Simulation summary

BaMgZnP2 (P3m1, No. 156), carriers: electrons
functional: PBEsol, with HSE06's band energies
acoustic-mode share of the resistance to electron transport, to the nearest 5 percent: 15 %
electron density-of-states effective mass (HSE06): 1.31 m₀

LiHoS2 (P-42_1m, No. 113)
functional: PBEsol, with HSE06's band energies
acoustic-mode share of the resistance to electron transport, to the nearest 5 percent: 5 %
electron transport relaxation time τ_e: 14 fs
electron mobility μ_e along the most favorable axis, from full electron–phonon matrix elements: 71 cm2/V·s
thermopower magnitude at an electron density of 10¹⁸ cm⁻³ from the same model: 380 μV K⁻¹
electron density-of-states effective mass (HSE06): 0.57 m₀
basal-plane electron mobility (tetragonal, trigonal or hexagonal crystal): 36 cm2/V·s